Simulation summary

Ca2AlGaSn2H2 in P3m1; MACE-MPA-0 (machine-learned potential); conventional cell volume (16 atoms): 326.6 Å³
cubic perovskite cesium cadmium bromide; PBEsol+D3; conventional cell volume (5 atoms): 162.0 Å³
titanium disulfide in C2/m; r2SCAN; conventional cell volume: 349.5 Å³; number of atoms in the cell: 18
lithium hexafluorogallate in R3; r2SCAN; conventional cell volume (hexagonal axes, Z = 3): 288.3 Å³
BeCuGaSe3 in Cc; PBEsol (remark: doubtful: it relaxed to a cell whose proportions differ from the given one's by over 8%); unit cell volume: 480.4 Å³; number of atoms in the cell: 24
KAu3S2 in R-3m; r²SCAN+rVV10; unit cell volume (hexagonal axes, Z = 3): 519.3 Å³; volume per atom: 28.85 Å³
zinc-blende silicon carbide; PBE+D2; volume of the unit cell (Z = 4): 82.48 Å³
Fe5Sn7 in I4mm; r2SCAN; volume of the conventional unit cell: 468.0 Å³; number of atoms in the cell: 24
ZrVCu2Sn4 in P4mm; HSE06; volume of the conventional unit cell (Z = 1): 150.5 Å³; volume per atom: 18.81 Å³
Rh2VSb in I4/mmm; r2SCAN; volume of the conventional unit cell (8 atoms): 121.7 Å³; volume per atom: 15.21 Å³
Eu2SnSeTe2 in Immm; PBEsol; conventional cell volume: 368.8 Å³; number of atoms in the cell: 12
Tl2Au4Se3 in Pmmn; r²SCAN+rVV10; volume of the conventional unit cell (Z = 2): 450.2 Å³
perovskite cesium cadmium fluoride; PBEsol+D3(BJ); unit cell volume (5 atoms): 87.46 Å³
TlHBr2 in I4/mcm; rVV10; unit cell volume (16 atoms): 445.0 Å³
Ti3MoN5 in C2/m; r2SCAN; volume of the conventional unit cell: 1418 Å³; number of formula units Z: 16; volume per atom: 9.850 Å³
NaYS2 in R-3m; PBEsol; unit cell volume (hexagonal axes): 264.7 Å³; number of atoms in the cell: 12; volume per atom: 22.06 Å³
Tl2AlF5 in P4/mmm; r²SCAN+rVV10; cell volume (Z = 2): 283.0 Å³
Ba3Au3Ag2 in Cmcm; PBEsol; unit-cell volume: 891.0 Å³; number of atoms in the cell: 32
luzonite Ga3AlAs4 in P-43m; r2SCAN; unit cell volume: 182.3 Å³; number of formula units Z: 1
TlNbF6 in R-3; r²SCAN+rVV10; cell volume V (hexagonal axes, 24 atoms): 410.4 Å³
IrPtSi2 in P21/m; PBE; volume of the unit cell (Z = 2): 119.4 Å³; volume per atom: 14.92 Å³
MgHgZn2SeS3 in Cm; PBEsol; cell volume V: 356.4 Å³; number of atoms in the cell: 16
Al5CoPd3Pt in Pmm2; HSE06 (remark: doubtful); unit cell volume: 138.8 Å³; number of atoms in the cell: 10
lead(II) oxide in Aem2; r²SCAN+rVV10; volume of the unit cell (Z = 4): 149.6 Å³
Ba(IO3)2·H2O in C2/c; SCAN; unit cell volume (Z = 4): 709.0 Å³
PbPt2O3 in Cmmm; MACE-MPA-0 (machine-learned potential); unit cell volume (Z = 2): 192.1 Å³
Cs3NiCl5 in I4/mcm; r²SCAN+U+rVV10; unit cell volume (Z = 4): 1197 Å³
ZrTaN2 in P-3m1; PBEsol; volume of the conventional unit cell (4 atoms): 45.55 Å³
In4LiI5 in R-3m; HSE06; volume of the unit cell (hexagonal axes): 1200 Å³; number of atoms in the cell: 30
ThNi4In in F-43m; r2SCAN; cell volume V: 361.4 Å³; number of formula units Z: 4
TeAs2 in P-3m1; rev-vdW-DF2; unit-cell volume (9 atoms): 225.3 Å³; volume per atom: 25.04 Å³
HgAlGa3Sb4Te in Pm; HSE06; unit cell volume: 602.5 Å³; number of formula units Z: 2